First-principles data

According to r²SCAN, orthorhombic BaBiO(BO$_{3}$) (Pnma) has an isochoric specific heat at 298 K of 0.303 J/(g K).

At the r²SCAN level, Ca2Cu7Al (P-4m2) shows an interband ε2 (3 eV) of 5.7 and an interband ε2 (5 eV) of 4.1.

According to HSE, cubic nickel germanate (Fd$\bar{3}$m) (biaxially strained by -1% in the (001) plane) has a lowest optical phonon at the zone centre (negative if imaginary) of 166.0 cm⁻¹.

At the HSE06+D3(BJ) level, tetragonal Zr$_{2}$NbTe$_{2}$ (I4/mmm) shows a lowest optical phonon at the zone centre (negative if imaginary) of 71.71 cm⁻¹.

At the r²SCAN level, hexagonal ScTa$_{3}$O$_{6}$ (P6$_{3}$/mcm) shows a density of 9.62 g/cm³ and a cohesive energy of 7.42 eV/atom.

At the r²SCAN+U level, tetragonal Mg$_{14}$ZnNiO$_{16}$ (P4/mmm) shows a mean Bader charge (Mg) of 1.74 e, a mean Bader charge (Zn) of 1.30 e, a mean Bader charge (Ni) of 1.25 e and a mean Bader charge (O) of -1.69 e.

According to r²SCAN with spin–orbit coupling, hexagonal ordered MoSe$_{0.5}$S$_{1.5}$ (P$\bar{6}$m2) (remark: The undoped crystal's own electrons and holes change the coefficient by 10 μV/K or more up to 10¹⁹ per cm³ at 900 K, and the second set's often at heavier doping and lower temperature too. Those values hang on the gap, and on giving electrons and holes the same relaxation time. r2SCAN usually makes a gap too narrow) has a undoped Seebeck coefficient (a, 600 K) of -235 μV/K and a undoped Seebeck coefficient (a, 900 K) of -163 μV/K.

According to r²SCAN, MgRh6P4 (P-6m2) has an interband ε2 (3 eV) of 17 and an interband ε2 (5 eV) of 10.

At the PET-OMat-S (machine-learned potential) level, hexagonal W$_{3}$Te$_{4}$ (P6$_{3}$/m) (-3% axial strain in the [1$\bar{1}$00] direction) shows a lowest optical phonon at the zone centre (negative if imaginary) of 48.50 cm⁻¹.

At the r²SCAN level, rhombohedral CaPd$_{4}$In$_{2}$Al (R$\bar{3}$m) shows a field gradient Vzz (Ca) of -1.39 ×10²¹ V/m², a field gradient's asymmetry (Ca) of 0.00, a quadrupole coupling size (Ca) of 1.37 MHz, a highest NQR line (Ca) of 0.294 MHz, a field gradient Vzz (In) of 9.20 ×10²¹ V/m² and a field gradient's asymmetry (In) of 0.00.

According to r²SCAN+rVV10, monoclinic Ca$_{2}$PbI$_{6}$ (C2/m) has a lowest optical phonon at the zone centre (negative if imaginary) of 22.93 cm⁻¹.

According to r²SCAN+rVV10, Cu2HgSnTe3Se (Cm) has a calculated band gap with spin-orbit coupling of 0.00 eV.

According to r²SCAN, the (20$\bar{1}$) monoclinic Nd$_{3}$CuGe$_{3}$ surface (C2/m) has an adsorption energy of whole CH4 in r2SCAN of -0.16 eV.

According to r²SCAN, the (001) monoclinic Ba$_{2}$InSn surface (P2$_{1}$/m) (Ba-terminated, with In beneath, from the bulk band edges) has a surface ionization energy of 1.87 eV.

According to r²SCAN, monoclinic Rh(Se$_{2}$O$_{5}$)(SeO$_{4}$) (Cc) has an elastic constant (C44) of 31.1 GPa, an elastic constant (C55) of 40.9 GPa, an elastic constant (C66) of 29.4 GPa, an elastic constant (C15) of -4.8 GPa, an elastic constant (C25) of 7.1 GPa and an elastic constant (C35) of 13.5 GPa.

At the r²SCAN+rVV10 and r²SCAN level, Mg2TeS (I-42d) (remark: signs depend on the cell's orientation) shows a piezoelectric strain coefficient (d14) of -9.8 pC/N and a piezoelectric strain coefficient (d36) of -9.2 pC/N.